DFT results

Calculations on V2SSe3 (Pmn21) (-1.5% biaxial strain in the (001) plane) with rev-vdW-DF2 yield a net spin moment of 0.00 μB per atom.
Calculations on orthorhombic LiSi2N3 (Cmc2_1, #36) with r²SCAN yield a net spin moment of 0.00 μB per atom.
Calculations on PoO2 (Fm-3m) with r2SCAN+U yield a net spin moment of 0.00 μB per atom.
Calculations on triclinic Mn6O7F5 (P1, #1) with r2SCAN+U yield a net spin moment of 0.00 μB per atom.
With r²SCAN, we obtain for WNi14Ga (P4/mmm) a net spin moment of 0.38 μB per atom.
With r²SCAN, we obtain for tetragonal CaCo2P2 (I4/mmm, #139) a net spin moment of 0.28 μB per atom.
With r²SCAN, we obtain for HfMn6Ga2Sn4 (P6/mmm) a net spin moment of 1.57 μB per atom.
With r²SCAN, we obtain for monoclinic MoFePt4 (C2/m, #12) a net spin moment of 0.00 μB per atom.
With r²SCAN, we obtain for orthorhombic Nb4B (Cmcm, #63) a net spin moment of 0.00 μB per atom.
Calculations on monoclinic GdMo5O8 (P2_1/c, #14) with r2SCAN+U yield a net spin moment of 0.00 μB per atom.
Calculations on cubic HfZrCoRh (F-43m, #216) with r²SCAN yield a net spin moment of 0.42 μB per atom.
With r²SCAN, we obtain for monoclinic TlLaSi2O6 (C2/c, #15) a net spin moment of 0.00 μB per atom.
Calculations on tetragonal CaAg2Si2 (I4/mmm, #139) with r²SCAN yield a net spin moment of 0.00 μB per atom.
With r²SCAN, we obtain for cubic Pb2CrWO6 (Fm-3m, #225) (+1.6% [110] uniaxial strain, lateral dimensions fixed) a net spin moment of 0.20 μB per atom.
Calculations on trigonal CaInPuBr6 (P-31c, #163) with r2SCAN+U yield a net spin moment of 0.56 μB per atom.
With WC, we obtain for tetragonal Hf2CrRh (P4/mmm, #123) a net spin moment of 0.25 μB per atom.
Calculations on monoclinic La2CuSn3 (Cm, #8) with r²SCAN yield a net spin moment of 0.03 μB per atom.
Calculations on cubic Hg4Cd4PoTe7 (F-43m, #216) with r2SCAN+rVV10 yield a net spin moment of 0.00 μB per atom.
Calculations on tetragonal Fr5PdO2Se (P4/mmm, #123) with r2SCAN+rVV10 yield a net spin moment of 0.11 μB per atom.
Calculations on Fe2P2O7 (P-1) with r2SCAN+U yield a net spin moment of 0.00 μB per atom.
With r2SCAN+U, we obtain for triclinic LiFeV(PO4)2(OH)2 (P1, #1) a net spin moment of 0.00 μB per atom.
With r2SCAN+U, we obtain for cubic Ca3Mo2Si3O12 (Ia-3d, #230) a net spin moment of 0.00 μB per atom.
Calculations on Y2Hf5O13 (P1) with r²SCAN yield a net spin moment of 0.00 μB per atom.
Calculations on tetragonal Ca4PuS5 (I4/mmm, #139) with r²SCAN yield a net spin moment of 0.00 μB per atom.
Calculations on Heusler Pd2ZrIn with r²SCAN yield a net spin moment of 0.00 μB per atom.
Calculations on NdPt3B (P4mm) with r²SCAN (remark: 4f moments left out) yield a net spin moment of 0.00 μB per atom.
With r²SCAN, we obtain for rhombohedral Cs4Zn7Ga3Sb13 (R3c, #161) a net spin moment of 0.00 μB per atom.
With r²SCAN, we obtain for tetragonal Zn2GaPN4 (I-4, #82) a net spin moment of 0.00 μB per atom.
Calculations on monoclinic TiNb2S4 (C2/m, #12) with r²SCAN yield a net spin moment of 0.16 μB per atom.
With LDA, we obtain for LiNi3C (Pm-3m) a net spin moment of 0.00 μB per atom.
Calculations on rhombohedral FrRhF6 (R-3, #148) with r²SCAN yield a net spin moment of 0.25 μB per atom.
Calculations on CoNi2Pt (P4/mmm) with r²SCAN yield a net spin moment of 1.01 μB per atom.